Computed values

CaMg2Ir (Cmcm) by PBEsol -> ΔEf -0.3 eV per atom
scandium titanium oxide (Sc2Ti2O7) (C2/m), (111)-oriented surface by r2SCAN+rVV10 -> surface energy per unit area 1.2 J/m²
Cd3 Mg1 Se1 Te3 (Cm) by WC -> hole effective mass (harmonic mean over directions) 0.232 m_0
tantalum aluminum carbide (Ta3AlC2) (P6_3/mmc), (10-11)-oriented surface by r2SCAN -> surface energy per unit area 2.5 J/m²
barium molybdenum oxide (Ba3Mo2O9) (R-3c) by r2SCAN -> Mo quadrupolar coupling magnitude 4.66 MHz, highest zero-field quadrupole resonance frequency of the Mo nuclei 1.40 MHz
BeLi2Br4 (I-42m) by r2SCAN+SOC -> ΔEf -1.6 eV per atom
F1 K1 O4 S1 Sn1 (P-1), holes by r2SCAN with spin–orbit coupling -> Seebeck coefficient at 600 K and a carrier concentration of 1e+18 cm⁻³ 645 uV/K, Seebeck coefficient at 600 K and a carrier concentration of 1e+19 cm⁻³ 447 uV/K, Seebeck coefficient at 600 K and a carrier concentration of 1e+20 cm⁻³ 254 uV/K, Seebeck coefficient at 600 K and a carrier concentration of 1e+21 cm⁻³ 93 uV/K
ScRuAl3 (Pm-3m) by r2SCAN -> plasma frequency ωp 3.70 eV, Fermi-surface rms average of vF 5.40 ×10⁵ m/s, product of resistivity and mean free path 19.8 ×10⁻¹⁶ Ω m²